1. cubic barium magnesium telluride (BaMg4Te5) (P213, no. 198): r2SCAN+rVV10 volume of the unit cell (40 atoms) 1392 Å³, volume per atom 34.81 Å³
2. orthorhombic NiTeO3 (nickel tellurite) (Pnma, no. 62): r2SCAN+U cell volume 234.8 Å³, number of formula units Z 4
3. hexagonal silver lead nitride (AgPbN) (P63mc, no. 186): DFT (PBEsol) unit-cell volume (Z = 2) 105.6 Å³
4. orthorhombic AuAsF4 (Pmn21, no. 31): DFT (PBEsol) unit cell volume (Z = 2) 184.9 Å³, volume per atom 15.41 Å³
5. Cu2PBr (P-6m2): rev-vdW-DF2 volume of the conventional unit cell 248.7 Å³, number of atoms in the cell 12
6. trigonal Fe-Co-Ni compound FeCo3Ni8 (P-31m, no. 162): r2SCAN meta-GGA unit cell volume 127.9 Å³, number of atoms in the cell 12
7. tetragonal Os-Al compound Os8Al (I4/mmm, no. 139): DFT (PBEsol) cell volume V (Z = 2) 254.6 Å³, volume per atom 14.15 Å³
8. tetragonal Ru-Co-Ni compound RuCoNi (I4mm, no. 107): PET-OMat-S (machine-learned potential) cell volume (Z = 2) 70.67 Å³
9. Mg3Y2O6 (R3m): DFT (PBEsol) unit cell volume (hexagonal axes, Z = 3) 448.1 Å³, volume per atom 13.58 Å³
10. tetragonal cesium lead tin bromide (Cs2PbSnBr6) (P4/mmm, no. 123): DFT (PBE) conventional cell volume 427.4 Å³, number of atoms in the cell 10, volume per atom 42.74 Å³
11. trigonal BaSrMnSnO6 (P3m1, no. 156): PBE+U conventional cell volume 152.7 Å³, number of atoms in the cell 10
12. orthorhombic Ti-Hf-In compound Ti6HfIn (Amm2, no. 38): DFT (PBEsol) cell volume V (Z = 2) 283.9 Å³, volume per atom 17.75 Å³
13. LiMo2NS3 (Pm): r2SCAN+rVV10 conventional cell volume 104.0 Å³, number of atoms in the cell 7
14. tetragonal titanium tungsten manganese boride (TiW2Mn4B4) (I4/mmm, no. 139): r2SCAN meta-GGA cell volume V 228.1 Å³, number of formula units Z 2
15. V2Si2B2O8(BO3) (R32): DFT (PBE) cell volume (hexagonal axes) 528.7 Å³, number of atoms in the cell 54, volume per atom 9.790 Å³
16. tetragonal Mo-Rh-Zn compound MoRh2Zn (P4/mmm, no. 123): vdW-DF2 volume of the conventional unit cell 62.07 Å³, number of atoms in the cell 4